Simulation summary

crystal; space group; system; theory; remark; result
CaSb₂SnO₆; R3; -; r²SCAN; doubtful; "second-order elastic constant C13 35.22 GPa; second-order elastic constant C33 80.14 GPa; second-order elastic constant C44 20.94 GPa; Poisson's ratio (Voigt–Reuss–Hill average) 0.319; vL (polycrystal) 4.576 km s⁻¹; isotropic aggregate VS 2.359 km s⁻¹"
ZnVP₂O₇; P2₁/c; -; HSE06; -; maximum absolute site-projected moment within V spheres 2.28 Bohr magnetons
NaPdO₆I(112̄0) surface; P312; 7.7 Å thin film; PBEsol; -; E_vac − E_CBM 6.37 eV
SrPdF4; I4/mcm; -; r²SCAN; -; "Raman shift Δν̃ of the most intense peak 509 1/cm; strongest Raman peak area as % of total spectral area 44; Raman scattering efficiency of the most intense mode 110 ×10⁻⁹ per cm per sr; total Raman scattering efficiency 240 ×10⁻⁹ per cm per sr; orientationally averaged clamped-ion permittivity 2.63"